Calculated properties

We ran PBEsol, at 300 K with vibrations on NiSi2P3 [Cc, no. 9] and found that its volume at 300 K with vibrations by PBEsol is 17.15 Å³ per atom. When Lu4NiGa12 [Im-3m, no. 229] is calculated with PBEsol, at 300 K with vibrations, the volume at 300 K with vibrations by PBEsol is 17.34 Å³ per atom. When EuTiNb2N4 [P-3m1] is calculated with PBEsol, at 300 K with vibrations, the volume at 300 K with vibrations by PBEsol is 11.15 Å³ per atom. When ordered Mg0.25Zn0.75Te [P-4m2, no. 115] is calculated with PBEsol, at 300 K with vibrations, the volume at 300 K with vibrations by PBEsol is 29.44 Å³ per atom. We ran PBEsol, at 300 K with vibrations on ErMg3 [Pm-3m, no. 221] and found that its volume at 300 K with vibrations by PBEsol is 24.73 Å³ per atom. When Mg3V6C2N6 [P-31m, no. 162] is calculated with PBEsol, at 300 K with vibrations, the volume at 300 K with vibrations by PBEsol is 9.52 Å³ per atom. We ran PBEsol, at 300 K with vibrations on CaCeHg2 [Fm-3m, no. 225] and found that its volume at 300 K with vibrations by PBEsol is 26.45 Å³ per atom. We ran PBEsol, at 300 K with vibrations on RbCuTe [P6_3/mmc, no. 194] and found that its volume at 300 K with vibrations by PBEsol is 30.54 Å³ per atom.